Simulation summary

[PET-MAD-S 1.6 (machine-learned potential)] Ni3Ga (#139), uniaxial strain ε = -1.5% along [110]: energy relative to the unstrained cell = 1.565 meV/atom, uniaxial stress, positive in tension = -2.948 GPa
[SevenNet-l3i5 (machine-learned potential)] InAl6P7 (R3m), +1% uniaxial strain along [11-20]: energy relative to the unstrained cell = 0.700 meV/atom, uniaxial stress, positive in tension = 1.042 GPa
[PET-OMat-S (machine-learned potential)] In6GaAs6Sb (#160), +2.4% biaxial strain parallel to (0001): energy relative to the unstrained cell = 10.03 meV/atom, mean in-plane stress, positive in tension = 2.156 GPa
[r2SCAN] rutile magnesium fluoride, -3% biaxial strain parallel to (001): energy relative to the unstrained cell = 14.23 meV/atom, mean in-plane stress, positive in tension = -6.812 GPa